Computed values

According to r²SCAN, Np-237 Mossbauer data on LiAgNpCl₆ in P3̄1c has a δIS (Np, rel. to NpAl₂) of -4 mm/s.
According to r²SCAN, the (001) surface of Cd11Zn4AlPTe15 in Cm has a surface energy per unit area of 0.28 J m-2.
According to r2SCAN+U, Mg₂NiO₃ in Immm has a principal component of the electric field gradient at the magnesium site of -0.054 ×10²¹ V/m², a (Vxx − Vyy)/Vzz at the Mg site of 0.95, an abs(CQ) for Mg of 0.257 MHz, a frequency of the uppermost Mg NQR line of 0.069 MHz, a principal component of the electric field gradient at the nickel site of 0.191 ×10²¹ V/m² and a (Vxx − Vyy)/Vzz at the Ni site of 0.74.
According to HSE, the Y_Si defect in 3C-silicon carbide in F4̄3m has a charge-state transition level (+/0) referenced to the VBM of 0.47 eV, a charge-state transition level (+/0) under the CBM of 1.76 eV, a charge-state transition level (0/-) referenced to the VBM of 0.96 eV and a charge-state transition level (0/-) under the CBM of 1.27 eV.